First-principles data

- Hf2N (space group Pnnm): rev-vdW-DF2 cell volume V (Z = 2) 91.44 Å³
- InGaPSb (space group Pmm2): SevenNet-l3i5 (machine-learned potential) cell volume V 111.9 Å³, number of formula units Z 1, volume per atom 27.98 Å³
- CoNiB (space group Fmmm): r²SCAN+rVV10 cell volume V 204.4 Å³, number of atoms in the cell 24
- Pt2Ni3B2 (space group C2/m, no. 12): GGA-PBEsol cell volume V 144.7 Å³, number of atoms in the cell 14
- CaSe (space group F-43m): PET-OMAD-S (machine-learned potential) cell volume V 275.0 Å³, number of formula units Z 4, volume per atom 34.37 Å³
- L10 NiMn: GGA-PBE cell volume V (Z = 1) 24.88 Å³, volume per atom 12.44 Å³
- BeZnSi2As4 (space group I-4, no. 82): r²SCAN cell volume V (Z = 2) 322.9 Å³
- SrAu2Ga2 (space group P4/nmm, no. 129): PET-OMAD-S (machine-learned potential) cell volume V (Z = 2) 208.4 Å³
- TaCo2 (space group Cmcm): r²SCAN (remark: doubtful) cell volume V 308.0 Å³, number of formula units Z 8, volume per atom 12.83 Å³
- SrAg2Se2 (space group P-3m1, no. 164): r²SCAN cell volume V 124.2 Å³, number of atoms in the cell 5, volume per atom 24.84 Å³
- LaCu3O6 (space group C2/m, no. 12): r²SCAN cell volume V (Z = 4) 486.4 Å³, volume per atom 12.16 Å³
- Pb2AgCuS2F2 (space group P-4m2, no. 115): GGA-PBEsol cell volume V (Z = 1) 139.8 Å³